According to HSE, Hg1 Mg2 S4 Zn1 [Cm] (at the lattice parameters of Cd₂HgZnS₄) has a mean NN distance of 2.461 Å and a ⟨dNN⟩ (Mg site, 4-fold coordination) of 2.499 Å.
According to r²SCAN, the (110) surface plane of O1 Zn1 Zr3 [Cmcm] (9.7 Å thin film) has a mean NN distance of 2.332 Å, a distance between the top and bottom atomic planes of the slab of 8.392 Å and a shortest interatomic distance d_min of 2.131 Å.